Computed values

compound; space group; system; method; bulk modulus [GPa]
YHfGa6; P4/mmm; -; r²SCAN; 88
Hf3Ni2Pt2As4; Pm; -; r²SCAN; 127
Be2GaPN4; Pc; -; r²SCAN; 220
ScGa3Al3Sb7; R3m; -; PET-OMat-S+D3(BJ) (machine-learned potential); 50
Ta3P6TeO24; R3; -; r²SCAN; 52
Ba13Au14Bi14; P-3; -; r²SCAN; 42
EuCu4P3; P4/mmm; -; r²SCAN; 111
ScNiRh4Ga2; P4/mmm; -; r²SCAN; 199
K2ZnCl2Br2; I4/mmm; -; PET-OMat-S (machine-learned potential); 18
TiCuGa2; Cmcm; in the unit cell of ScCuGa2; PET-MAD-S 1.6 (machine-learned potential); 89
Hf3V2In3; Immm; -; r²SCAN; 120
Al2ZnSnN4; Pm; in the unit cell of Sc2ZnSnN4; GGA-PBEsol; 81